Within DFT (r2SCAN), a (211)-oriented surface of Cs$_6$ZnTl$_6$Ge$_6$ (cesium zinc thallium germanide) (Pa-3) (remark: perhaps lowered by a distortion) is found to have a surface formation energy of 0.20 J m-2.
intermetallic FeNi$_9$Pd$_2$ (P4/mmm) was studied in EAM (force field), where its elastic tensor component C$_{44}$ equals 99.01 GPa, its Poisson's ratio (Hill) equals 0.320, its polycrystalline P-wave velocity equals 5.093 km s⁻¹, its S-wave velocity of the polycrystalline material equals 2.620 km s⁻¹ and its θ$_D$ from the mean sound velocity equals 384.8 K.
Within DFT (r2SCAN), intermetallic Pd$_2$CuAu$_6$ (C2/m) is found to have a Fermi-level DOS including spin-orbit effects of 0.29 per eV per atom.
Within r²SCAN shifted to the HSE06 gap, hexagonal Na3P (P63/mmc) is found to have a refractive index n (λ → ∞) of 2.56, an electronic contribution to the dielectric constant of 6.56, an optical constant n at 589 nm of 2.91, a double refraction at long wavelengths of 0.064, a birefringence at 589 nm of 0.225 and a direct optical absorption onset E$_{onset}$ at 1 μm⁻¹ of 1.15 eV.
Within DFT (r2SCAN), intermetallic Sr$_2$PdPt$_3$Al$_4$ (P-4m2) is found to have a 400–700 nm absorption cross section per volume of a sphere in water in the small-particle limit of 31 μm²/μm³ and a 700–1350 nm absorption cross section per volume of a sphere in water in the small-particle limit of 4.6 μm²/μm³.
Within DFT (r2SCAN), intermetallic V$_4$WMn$_5$ (P4/mmm) is found to have a 400–700 nm absorption cross section per volume of a sphere in water in the small-particle limit of 9.9 μm²/μm³ and a 700–1350 nm absorption cross section per volume of a sphere in water in the small-particle limit of 5.8 μm²/μm³.
Within DFT (r2SCAN), intermetallic La$_6$PtAg (I4/mmm) is found to have a net spin moment of 0.00 μB/atom.
anti-ThCr2Si2-type Gd$_2$BiO$_2$ (001) on tetragonal Sr$_2$TiO$_4$ (001) was studied in r²SCAN+rVV10 with HSE06 band edges (remark: this method failed a lab check: a barrier's change between two metals on one substrate; 4f levels left out), where its Schottky barrier height for electrons equals -0.20 eV and its Schottky barrier height for holes equals 3.74 eV.
MgTaRu2 (Fm-3m) was studied in MACE-MPA-0 (machine-learned potential), where its polycrystalline P-wave velocity equals 5.667 km s⁻¹, its S-wave velocity of the polycrystalline material equals 3.050 km s⁻¹ and its θ$_D$ from the mean sound velocity equals 406.9 K.
Within DFT (PBEsol), GaMgNO (Pca2$_1$) is found to have a lowest zone-center optical phonon frequency (negative if imaginary) of 132.7 1/cm, a ⟨ε$_∞$⟩ of 4.414 and a direction-averaged n(0) of 2.101.
Within DFT (PBEsol), Nb$_4$CrSi$_3$ (niobium chromium silicide) (I4/mcm) is found to have a net spin moment of 0.00 μB/atom.
Within hybrid DFT (HSE06), the La-La pair (LaZr–LaZr) in monoclinic zirconia is found to have an E$_{bind}$ (> 0 is attractive) for E$_F$ = E$_v$ + E$_g$/2 of -0.05 eV and an E$_{bind}$ (> 0 is attractive) for n-type limit, E$_F$ = E$_c$ of -0.05 eV.
Within r²SCAN+rVV10, FrCuCrTe3 (P21/m) is found to have a principal EFG component V$_{zz}$ at the Cr site of 0.86 ×10²¹ V/m², a η of the EFG at Cr of 0.43, a Cr quadrupolar coupling constant C$_Q$ (absolute value) of 3.13 MHz and a max. NQR freq. (Cr) of 1.61 MHz.
A Mg dopant on a Sc site (MgSc) in ScAlN$_2$ (scandium aluminum nitride) (Pmc2$_1$) was studied in DD-RSH-CAM (remark: further charges may be stable), where its (0/−1) charge transition level above the VBM equals 0.98 eV and its (0/−1) charge transition level below the CBM equals 3.72 eV.
Within DFT (r2SCAN), a small electron polaron in SrCa$_4$P$_8$ (strontium calcium phosphide) (C2/m) (remark: no self-trapped carrier was found) is found to have an energy gain of the trapped state over the delocalized state of 0.00 eV.
Within PBE0, the C-P pair (CN–PSi) in β-silicon nitride (P6$_3$/m) (remark: some electrons of C_N–P_Si(-4) may be the host's own; C_N–P_Si(-4) may not be converged; some electrons of P_Si(-3) may be the host's own) is found to have an E$_{bind}$ (> 0 is attractive) for C$_{N}^{-1}$ + P$_{Si}^{-3}$ -> (C$_{N}$-P$_{Si}$)$^{-4}$ of -1.22 eV.